Simulation summary

[DFT (r2SCAN)] rhombohedral Mg2PSe (space group No. 160): average Mg vibrational frequency ωav = 214 cm-1, average P vibrational frequency ωav = 248 cm-1, average Se vibrational frequency ωav = 122 cm-1
[r2SCAN+rVV10] monoclinic C14H18BrNO4S (space group No. 4): first-neighbor distance r(C–H) = 1.08 Å, first-neighbor distance r(C–O) = 1.21 Å, NN C–C separation = 1.39 Å, first-neighbor distance r(C–N) = 1.39 Å, first-neighbor distance r(O–S) = 1.44 Å, first-neighbor distance r(C–Br) = 2.00 Å
[DFT (r2SCAN)] Cr7C3 (space group Pnma): normalized volume derivative of the magnetic moment, (V/M)(dM/dV) = 14.0, B = 200 GPa
[Stillinger-Weber (force field)] monoclinic ordered HgS0.2Se0.2Te0.6 (space group No. 8): Debye characteristic temperature from elastic data = 152.2 K
[r2SCAN+rVV10] monoclinic BaBi2 (space group No. 11): imaginary part of the interband dielectric function at 3 eV = 13, imaginary part of the interband dielectric function at 5 eV = 5.4
[DFT (r2SCAN)] monoclinic AgMgO6Se2 (space group No. 12), +1.2% strain applied along the [100] axis (remark: without LO-TO splitting): top zone-centre optical mode = 920 cm-1
[DFT (r2SCAN)] orthorhombic Cd2MgSe3 (space group No. 36), (001) biaxial strain, ε = -2%: calculated bandgap = 1.79 eV
[r2SCAN+U] monoclinic MoO6Sr2Zr (space group No. 14): 46 component of the elastic stiffness tensor in Voigt notation = 0.6 GPa
[DFT (r2SCAN)] monoclinic Al6BNi4O18 (space group No. 6): average volume per atom = 9.3 Å3/atom
[DFT (r2SCAN)] orthorhombic Mg2NiPt (space group No. 65): electronic density of states N(EF) with SO coupling = 0.24 per eV per atom, cohesive energy including spin-orbit coupling = 3.77 eV per atom
[PBEsol+D3] monoclinic BiI2PTe2 (space group No. 6) (remark: doubtful): conduction-band effective mass = 0.20 m₀
[DFT (r2SCAN)] Y2Ni2Al3 (space group C2/m): average volume per atom = 18.0 Å3/atom